{"formula": "MgIn₂S₄", "sg": "I4̄, tetragonal", "xc": "r²SCAN", "effective hole mass mh* along the direction of largest mass [m₀]": 1.60, "energy separation between the highest and second-highest valence bands at the VBM k-point [eV]": 0.00, "closest approach in energy of the next band to the lowest conduction band in the vicinity of the CBM [eV]": 1.36, "minimum splitting between the top two valence bands near the VBM [eV]": 0.00}